First-principles data

[r2SCAN+rVV10] CuAu-ordered Ga₂SbAs: net magnetic moment = 0.00 μB per formula unit
[r2SCANh] Cu8Ge7SiO8N8 (Cm): net magnetic moment = 0.00 μB per formula unit
[r2SCAN meta-GGA] SrZn3Te4 (I-42m): net magnetic moment = 0.00 μB per formula unit
[r2SCAN meta-GGA] MnGaSi (P4/mmm) (remark: the magnetic order is undecided): net magnetic moment = 0.83 μB per formula unit
[rev-vdW-DF2] RuBi4I2 (I4/m): net magnetic moment = 0.00 μB per formula unit
[r2SCAN meta-GGA] MnAuAl4 (I422) (remark: another spin order may be lower): net magnetic moment = 2.60 μB per formula unit
[HSEsol] Gd2Ni2In (P4/mbm) (remark: another spin order may be lower): net magnetic moment = 14.28 μB per formula unit
[GGA-PBEsol] Pb₂FeMn (P4/mmm) (remark: another spin order may be lower): net magnetic moment = 6.27 μB per formula unit
[r2SCAN+U+rVV10] SnNi₇O₁₆ (P3̄m1): net magnetic moment = 0.00 μB per formula unit
[r2SCAN meta-GGA] Ru₂LaC₂ (Fddd): net magnetic moment = 0.00 μB per formula unit
[r2SCAN meta-GGA] Pt₅Ti₃ (P2/m): net magnetic moment = 0.00 μB per formula unit
[GGA-PBEsol] In₃Ir₂Co (P3̄m1) (remark: another spin order may be lower): net magnetic moment = 0.83 μB per formula unit